DFT results

With DFT (r2SCAN), we obtain for orthorhombic Li8Bi2Te (Immm) a total magnetic moment per formula unit of 0.00 μB.
With DFT (r2SCAN), we obtain for rhombohedral Co3Ni2 (R-3m) a magnetic moment of 6.95 μB/formula unit.
Calculations on AgHgSI (P2221) with DFT (r2SCAN) yield a magnetic moment of 0.00 μB per formula unit.
With DFT (r2SCAN), we obtain for hexagonal ErPtP (P-6m2) (remark: 4f moments left out) a magnetic moment of 0.00 μB/formula unit.
With LAK, we obtain for orthorhombic Mg3FeSi2O8 (Pmc21) (remark: other calculations of this phase find no net moment) a net magnetic moment of 4.00 μB per formula unit.
Calculations on trigonal Hf(CO3)2 (hafnium(IV) carbonate) (P-3) with r2SCAN+rVV10 yield a magnetic moment of 0.00 μB per formula unit.
Calculations on cubic MnFe (Pm-3m) with DFT (r2SCAN) yield a magnetic moment per formula unit of 0.00 μB.
With optB88-vdW, we obtain for Fe4ZnGa (C2/m) a magnetic moment per formula unit of 8.91 μB.
Calculations on rhombohedral KAg (R-3m) with r2SCAN+rVV10 yield a total magnetic moment of 0.00 μB/formula unit.
With DFT (r2SCAN), we obtain for monoclinic WTi3O8 (C2/m) (remark: other calculations of this phase find no net moment) a net magnetic moment of 1.98 μB per formula unit.
Calculations on hexagonal Ni5Cu6Ga (P63) with DFT (r2SCAN) (remark: the magnetic order is undecided) yield a net magnetic moment of 1.36 μB per formula unit.
With r2SCAN+U, we obtain for rhombohedral HgNi2TeO6 (R3) a net magnetic moment of 0.00 μB per formula unit.